DFT results

Task: estimate the HSE result for the C-Al pair (CSi–AlSi) in alpha-quartz silica (P3₂21, no. 154).
Answer: transition level above valence band (+1/0) 0.46 eV, transition level below conduction band (+1/0) 7.32 eV, transition level above valence band (0/-1) 2.03 eV and transition level below conduction band (0/-1) 5.75 eV

Task: estimate the r²SCAN result for Sc10Ti13N27 (C2/m).
Answer: density 4.36 g/cm³, energy above competing phases 82 meV/atom, cohesive energy 6.43 eV/atom and states at Fermi level 0.12 per eV per atom

Q: What does PET-OMat-S (machine-learned potential) give for Pt₂CuGa (P4/mmm, no. 123)?
A: The lowest optical phonon at the zone centre (negative if imaginary) is 75.63 cm⁻¹.

Task: estimate the HSE result for CsNpAgS₃ (Cmcm, no. 63) (biaxially strained by +3.6% in the (001) plane, cell otherwise fixed).
Answer: net magnetic moment 0.5 μB per atom

Task: estimate the r²SCAN result for Sr3CaO4 (Pm-3m) (-0.5% uniaxial strain along [001]).
Answer: lowest optical phonon at the zone centre (negative if imaginary) 96.08 cm⁻¹

Q: What does r2SCAN+rVV10 give for Sr₃NiP₂ (Pnma, no. 62)?
A: The mean Bader charge (Sr) is 1.31 e, the mean Bader charge (Ni) is -0.41 e and the mean Bader charge (P) is -1.76 e.

Q: What does r2SCAN with HSE06 band edges give for antisite F on the O sublattice (FO) in podlesnoite (BaCa₂(CO₃)₂F₂) (Wyckoff position 16h (0.2, 0.16, 0.13), at the chemical potential limit most favourable to the defect)?
A: The formation energy with Fermi level at valence band top (charge +1) is -1.06 eV, the formation energy with Fermi level at valence band top (charge 0) is 2.65 eV and the formation energy with Fermi level at valence band top (charge -1) is 6.06 eV.

Q: What does r2SCAN+U give for HfTi₂O₅ (Cmcm, no. 63)?
A: The volume is 13 Å³ per atom.